When HfTiAl2 (space group P4/mmm) is calculated with r²SCAN, the shortest Al–Al distance is 2.89 angstrom and the nearest-neighbour Hf–Ti distance is 2.89 angstrom.